CsAsO3 (space group Pmmn) / PBEsol / volume of the unit cell (10 atoms) 192.4 Å³ / volume per atom 19.24 Å³
Rb4Na2BiSb (space group P-6m2) / r2SCAN+rVV10 / cell volume 331.6 Å³ / number of atoms in the cell 8 / volume per atom 41.45 Å³
trigonal ordered In₀.₅Ga₀.₅Te (space group P3m1) / r2SCAN+D3(BJ) / unit-cell volume (8 atoms) 264.7 Å³
ZrTaN3 (space group Pnma) / r²SCAN / cell volume 212.4 Å³ / number of atoms in the cell 20 / volume per atom 10.62 Å³
hexagonal YTeCl (space group P6₃mc) / PET-OMat-S (machine-learned potential) (remark: doubtful: it relaxed to a cell whose proportions differ from the given one's by over 8%) / cell volume V (6 atoms) 213.0 Å³ / volume per atom 35.50 Å³
orthorhombic CdSnSbP (space group I2₁2₁2₁) / r²SCAN / unit cell volume (Z = 4) 478.9 Å³ / volume per atom 29.93 Å³
FeB-type HfSi (space group Pnma) / r2SCAN-L / cell volume V (Z = 4) 135.2 Å³
CsCl-type ScIr / HSEsol / unit cell volume (2 atoms) 32.16 Å³